Simulation summary

| crystal | space group | method | unit cell volume (Z = 1) [Å³] | volume per atom [Å³] |
|---|---|---|---|---|
| trigonal ZrNb$_2$CN$_2$ | P3m1 | PET-OMAD-S (machine-learned potential) | 66.85 | 11.14 |